Boltzmann equation in r2SCAN, with Sn's mass set to 28.1 gives SnHfO4 [Cmmm] (temperature: 300, mass of: Sn, mass: 28.1) a relative coherence contribution to the lattice thermal conductivity at 300 K (BTE, r2SCAN, one element's mass changed) of 0.77 %, a four-phonon contribution to the total scattering rate of heat-carrying phonons at 300 K with one element's mass modified (BTE, r2SCAN) of 4.0 %, a phonon MFP at 50% κ_L accumulation at 300 K from the r2SCAN BTE with the atomic mass of one element modified of 60.8 nm, a lattice thermal conductivity along the a axis at 300 K from the Boltzmann transport equation in r2SCAN with the atomic mass of one element changed of 25.33 W/m-K, a b-direction κ_ph at 300 K from the Peierls–Boltzmann equation at the r²SCAN level, with one element assigned a different atomic mass of 27.66 W/m-K and a phonon thermal conductivity in the c direction at 300 K from the BTE with r2SCAN force constants and one element assigned a different mass of 52.36 W/m-K.